Simulation summary

compound; symmetry; functional; result
Ga2TiV3; C2/m; DFT-r2SCAN; "electric field gradient (EFG) V_zz at titanium nuclei -3.04 ×10²¹ V/m²; electric field gradient asymmetry η at the titanium nucleus 0.87; absolute value of eQV_zz/h at the titanium nucleus 18.2 MHz; highest ν_NQR(Ti) 3.58 MHz"
BaBi2In2Sn; Pmc21; r²SCAN+rVV10; "electric field gradient (EFG) V_zz at barium nuclei 4.12 ×10²¹ V/m²; electric field gradient asymmetry η at the barium nucleus 0.20; absolute value of eQV_zz/h at the barium nucleus 23.5 MHz; highest ν_NQR(Ba) 11.8 MHz; electric field gradient (EFG) V_zz at tin nuclei -10.1 ×10²¹ V/m²; electric field gradient asymmetry η at the tin nucleus 0.46"
Rh2SrZr; P4/mmm; DFT-r2SCAN; "electric field gradient (EFG) V_zz at strontium nuclei -8.76 ×10²¹ V/m²; electric field gradient asymmetry η at the strontium nucleus 0.00; absolute value of eQV_zz/h at the strontium nucleus 64.6 MHz; highest ν_NQR(Sr) 10.8 MHz; electric field gradient (EFG) V_zz at zirconium nuclei 1.30 ×10²¹ V/m²; electric field gradient asymmetry η at the zirconium nucleus 0.00"
CaF6Rh; R-3; DFT-r2SCAN; "electric field gradient (EFG) V_zz at fluorine nuclei 16.8 ×10²¹ V/m²; electric field gradient asymmetry η at the fluorine nucleus 0.20"
Ag2CrO4; Fddd; DFT-r2SCAN; "electric field gradient (EFG) V_zz at oxygen nuclei 3.77 ×10²¹ V/m²; electric field gradient asymmetry η at the oxygen nucleus 0.73; absolute value of eQV_zz/h at the oxygen nucleus 2.33 MHz; highest ν_NQR(O) 0.644 MHz"
Al2HfTa2; P4/mbm; DFT-r2SCAN; "electric field gradient (EFG) V_zz at hafnium nuclei -0.99 ×10²¹ V/m²; electric field gradient asymmetry η at the hafnium nucleus 0.00; absolute value of eQV_zz/h at the hafnium nucleus 80.6 MHz; highest ν_NQR(Hf) 17.3 MHz; electric field gradient (EFG) V_zz at tantalum nuclei -14.9 ×10²¹ V/m²; electric field gradient asymmetry η at the tantalum nucleus 0.05"
Ac2MnSnS6; P21/c; DFT-r2SCAN; "electric field gradient (EFG) V_zz at tin nuclei 6.58 ×10²¹ V/m²; electric field gradient asymmetry η at the tin nucleus 0.24"
ordered Cs0.5K0.5SH; Pm; r²SCAN+rVV10; "electric field gradient (EFG) V_zz at cesium nuclei 1.37 ×10²¹ V/m²; electric field gradient asymmetry η at the cesium nucleus 0.81; absolute value of eQV_zz/h at the cesium nucleus 0.114 MHz; highest ν_NQR(Cs) 0.023 MHz; electric field gradient (EFG) V_zz at potassium nuclei 0.44 ×10²¹ V/m²; electric field gradient asymmetry η at the potassium nucleus 0.55"
Ba2PdSb2; C2/m; r²SCAN+rVV10; "electric field gradient (EFG) V_zz at palladium nuclei -7.85 ×10²¹ V/m²; electric field gradient asymmetry η at the palladium nucleus 0.98; absolute value of eQV_zz/h at the palladium nucleus 125 MHz; highest ν_NQR(Pd) 33.2 MHz"
C6H14AgClN2O4; P21/m; r²SCAN+rVV10; "electric field gradient (EFG) V_zz at chlorine nuclei 0.59 ×10²¹ V/m²; electric field gradient asymmetry η at the chlorine nucleus 0.25; absolute value of eQV_zz/h at the chlorine nucleus 1.17 MHz; highest ν_NQR(Cl) 0.591 MHz"
GeRu2V2; R-3m; DFT-r2SCAN; "electric field gradient (EFG) V_zz at vanadium nuclei 2.08 ×10²¹ V/m²; electric field gradient asymmetry η at the vanadium nucleus 0.00; absolute value of eQV_zz/h at the vanadium nucleus 2.61 MHz; highest ν_NQR(V) 0.560 MHz; electric field gradient (EFG) V_zz at ruthenium nuclei -3.07 ×10²¹ V/m²; electric field gradient asymmetry η at the ruthenium nucleus 0.00"
CdCsHSe2; Cmme; r²SCAN+rVV10; "electric field gradient (EFG) V_zz at cesium nuclei 6.10 ×10²¹ V/m²; electric field gradient asymmetry η at the cesium nucleus 0.30; absolute value of eQV_zz/h at the cesium nucleus 0.506 MHz; highest ν_NQR(Cs) 0.107 MHz; electric field gradient (EFG) V_zz at cadmium nuclei 4.41 ×10²¹ V/m²; electric field gradient asymmetry η at the cadmium nucleus 0.06"
Ga2PtRhSr; I-4m2; DFT-r2SCAN; "electric field gradient (EFG) V_zz at gallium nuclei 1.47 ×10²¹ V/m²; electric field gradient asymmetry η at the gallium nucleus 0.12; absolute value of eQV_zz/h at the gallium nucleus 6.09 MHz; highest ν_NQR(Ga) 3.05 MHz"
Fe2NbTi; P4/mmm; DFT-r2SCAN; "electric field gradient (EFG) V_zz at titanium nuclei -0.31 ×10²¹ V/m²; electric field gradient asymmetry η at the titanium nucleus 0.00; absolute value of eQV_zz/h at the titanium nucleus 1.83 MHz; highest ν_NQR(Ti) 0.393 MHz; electric field gradient (EFG) V_zz at niobium nuclei 0.41 ×10²¹ V/m²; electric field gradient asymmetry η at the niobium nucleus 0.00"
Mo2Se6W; P-6m2; r²SCAN+rVV10; "electric field gradient (EFG) V_zz at tungsten nuclei -17.5 ×10²¹ V/m²; electric field gradient asymmetry η at the tungsten nucleus 0.00; electric field gradient (EFG) V_zz at molybdenum nuclei -7.04 ×10²¹ V/m²; electric field gradient asymmetry η at the molybdenum nucleus 0.00; absolute value of eQV_zz/h at the molybdenum nucleus 3.74 MHz; highest ν_NQR(Mo) 1.12 MHz"
CuNb3O8; P21/c; DFT-r2SCAN; "electric field gradient (EFG) V_zz at copper nuclei -0.69 ×10²¹ V/m²; electric field gradient asymmetry η at the copper nucleus 0.38; absolute value of eQV_zz/h at the copper nucleus 3.65 MHz; highest ν_NQR(Cu) 1.87 MHz"
LaAgAs; P63/mmc; DFT-r2SCAN; "electric field gradient (EFG) V_zz at arsenic nuclei -8.43 ×10²¹ V/m²; electric field gradient asymmetry η at the arsenic nucleus 0.00; absolute value of eQV_zz/h at the arsenic nucleus 63.4 MHz; highest ν_NQR(As) 31.7 MHz"
Au4Ge2Y; Cmmm; DFT-r2SCAN; "electric field gradient (EFG) V_zz at yttrium nuclei -2.44 ×10²¹ V/m²; electric field gradient asymmetry η at the yttrium nucleus 0.37; electric field gradient (EFG) V_zz at germanium nuclei 3.30 ×10²¹ V/m²; electric field gradient asymmetry η at the germanium nucleus 0.16; absolute value of eQV_zz/h at the germanium nucleus 15.6 MHz; highest ν_NQR(Ge) 2.60 MHz"
BrCl4La4N; C2/m; r²SCAN+rVV10; "electric field gradient (EFG) V_zz at nitrogen nuclei -1.13 ×10²¹ V/m²; electric field gradient asymmetry η at the nitrogen nucleus 0.97; absolute value of eQV_zz/h at the nitrogen nucleus 0.560 MHz; highest ν_NQR(N) 0.556 MHz; electric field gradient (EFG) V_zz at bromine nuclei -11.4 ×10²¹ V/m²; electric field gradient asymmetry η at the bromine nucleus 0.67"
ScCuIn2; Cmcm; DFT-r2SCAN; "electric field gradient (EFG) V_zz at scandium nuclei 0.63 ×10²¹ V/m²; electric field gradient asymmetry η at the scandium nucleus 0.87; absolute value of eQV_zz/h at the scandium nucleus 3.35 MHz; highest ν_NQR(Sc) 0.659 MHz; electric field gradient (EFG) V_zz at copper nuclei 1.90 ×10²¹ V/m²; electric field gradient asymmetry η at the copper nucleus 0.71"
InPd6Sr2; C2/m; DFT-r2SCAN; "electric field gradient (EFG) V_zz at strontium nuclei 1.87 ×10²¹ V/m²; electric field gradient asymmetry η at the strontium nucleus 0.29; absolute value of eQV_zz/h at the strontium nucleus 13.8 MHz; highest ν_NQR(Sr) 2.28 MHz; electric field gradient (EFG) V_zz at indium nuclei -14.0 ×10²¹ V/m²; electric field gradient asymmetry η at the indium nucleus 0.09"
Cs2Ru(NO)(C2O4)Cl3; P-1; DFT-r2SCAN; "electric field gradient (EFG) V_zz at ruthenium nuclei 3.31 ×10²¹ V/m²; electric field gradient asymmetry η at the ruthenium nucleus 0.64; absolute value of eQV_zz/h at the ruthenium nucleus 36.8 MHz; highest ν_NQR(Ru) 10.3 MHz; electric field gradient (EFG) V_zz at nitrogen nuclei -2.73 ×10²¹ V/m²; electric field gradient asymmetry η at the nitrogen nucleus 0.14"
GdYCu2O2S2; P4mm; DFT-r2SCAN; "electric field gradient (EFG) V_zz at gadolinium nuclei 11.1 ×10²¹ V/m²; electric field gradient asymmetry η at the gadolinium nucleus 0.00; absolute value of eQV_zz/h at the gadolinium nucleus 340 MHz; highest ν_NQR(Gd) 170 MHz; electric field gradient (EFG) V_zz at yttrium nuclei 7.17 ×10²¹ V/m²; electric field gradient asymmetry η at the yttrium nucleus 0.00"
Fe2Co; Cmmm; DFT-r2SCAN; "electric field gradient (EFG) V_zz at cobalt nuclei -1.49 ×10²¹ V/m²; electric field gradient asymmetry η at the cobalt nucleus 0.03; absolute value of eQV_zz/h at the cobalt nucleus 15.1 MHz; highest ν_NQR(Co) 3.24 MHz"
HfZr3O8; P1; DFT-r2SCAN; "electric field gradient (EFG) V_zz at hafnium nuclei 10.1 ×10²¹ V/m²; electric field gradient asymmetry η at the hafnium nucleus 0.90; absolute value of eQV_zz/h at the hafnium nucleus 821 MHz; highest ν_NQR(Hf) 161 MHz"
ordered Hf0.5Zr0.5Ga3; P4/mmm; DFT-r2SCAN; "electric field gradient (EFG) V_zz at zirconium nuclei 0.82 ×10²¹ V/m²; electric field gradient asymmetry η at the zirconium nucleus 0.00; absolute value of eQV_zz/h at the zirconium nucleus 3.48 MHz; highest ν_NQR(Zr) 1.05 MHz"
Rb2K2BeP2; R-3m; r²SCAN+rVV10; "electric field gradient (EFG) V_zz at phosphorus nuclei -2.08 ×10²¹ V/m²; electric field gradient asymmetry η at the phosphorus nucleus 0.00"
Co2Ga9La3; Immm; DFT-r2SCAN; "electric field gradient (EFG) V_zz at cobalt nuclei 1.53 ×10²¹ V/m²; electric field gradient asymmetry η at the cobalt nucleus 0.40; absolute value of eQV_zz/h at the cobalt nucleus 15.5 MHz; highest ν_NQR(Co) 3.27 MHz"
Mg2CdO3; P-3m1; DFT-r2SCAN; "electric field gradient (EFG) V_zz at magnesium nuclei 0.37 ×10²¹ V/m²; electric field gradient asymmetry η at the magnesium nucleus 0.00; absolute value of eQV_zz/h at the magnesium nucleus 1.77 MHz; highest ν_NQR(Mg) 0.530 MHz; electric field gradient (EFG) V_zz at cadmium nuclei -6.01 ×10²¹ V/m²; electric field gradient asymmetry η at the cadmium nucleus 0.00"
Mg3Rh3Sn; R-3m; DFT-r2SCAN; "electric field gradient (EFG) V_zz at magnesium nuclei 2.41 ×10²¹ V/m²; electric field gradient asymmetry η at the magnesium nucleus 0.23; absolute value of eQV_zz/h at the magnesium nucleus 11.6 MHz; highest ν_NQR(Mg) 3.44 MHz; electric field gradient (EFG) V_zz at rhodium nuclei 3.85 ×10²¹ V/m²; electric field gradient asymmetry η at the rhodium nucleus 0.54"
Ga2PtY5; I4/mcm; DFT-r2SCAN; "electric field gradient (EFG) V_zz at gallium nuclei 2.84 ×10²¹ V/m²; electric field gradient asymmetry η at the gallium nucleus 0.89; absolute value of eQV_zz/h at the gallium nucleus 11.7 MHz; highest ν_NQR(Ga) 6.60 MHz"
Cu2ScSn2; I4/mmm; DFT-r2SCAN; "electric field gradient (EFG) V_zz at scandium nuclei 1.73 ×10²¹ V/m²; electric field gradient asymmetry η at the scandium nucleus 0.00; absolute value of eQV_zz/h at the scandium nucleus 9.20 MHz; highest ν_NQR(Sc) 1.97 MHz; electric field gradient (EFG) V_zz at copper nuclei 0.24 ×10²¹ V/m²; electric field gradient asymmetry η at the copper nucleus 0.00"